Calculated properties

Crystal & Symmetry & Functional & Result \\
\hline
tetragonal cesium lithium thallium bromide CsLi$_2$TlBr$_4$ & P-4m2, no. 115 & r²SCAN & net magnetic moment 0.00 μB/formula unit \\
MgRuSn2 & Cmcm & r²SCAN & magnetic moment 0.00 μB/formula unit \\
Ni4SnSb12 & Im-3 & r²SCAN & total magnetic moment 0.00 μB/formula unit \\
tetragonal Ba-Mn-Sn compound BaMn$_2$Sn$_2$ & I4/mmm, no. 139 & optB86b-vdW & magnetic moment 0.00 μB/formula unit \\